{"formula": "SrNbO3", "sg": "Im-3", "xc": "r2SCAN", "magnetic moment [μB/formula unit]": 0.00}
{"formula": "orthorhombic GeS", "xc": "r²SCAN+rVV10", "total moment μ_tot [μB per formula unit]": 0.00}
{"formula": "WAsO4", "sg": "Pna21", "xc": "r²SCAN+rVV10", "remark": "the magnetic order is undecided", "magnetic moment [μB per formula unit]": 0.91}
{"formula": "Fe5Cd", "sg": "Cmmm", "xc": "vdW-DF-cx", "remark": "another spin order may be lower", "total magnetization per formula unit [μ_B]": 11.98}
{"formula": "UFe4Sn2", "sg": "P42/mnm", "xc": "r2SCAN", "remark": "doubtful; another spin order may be lower", "total moment μ_tot [μB per formula unit]": 6.85}
{"formula": "Ba2Zn6Ge3", "sg": "P-62m", "xc": "r2SCAN", "total magnetic moment [μB/formula unit]": 0.00}
{"formula": "Cs3B7O12", "sg": "R3m", "xc": "PBEsol", "net magnetic moment [μB/formula unit]": 0.00}
{"formula": "HfTiSn", "sg": "P63/mmc", "xc": "r2SCAN", "total magnetic moment [μB per formula unit]": 0.00}